| Formula | Symmetry | Theory | Calculated energy gap [eV] | observed |
|---|---|---|---|---|
| KSiBO4 | C2 | DD-r2SCANH | 9.08 | - |
| Heusler Pd2TiSn | - | DFT (PBE) | 0.00 | - |
| α-cristobalite SiO2 | - | HSE06@PBE | 7.41 | SiO2 (phase not stated): band gap 9.0 eV (300 K) |
| LuSCl | P4_2/mmc | HSE06 hybrid DFT | 3.25 | - |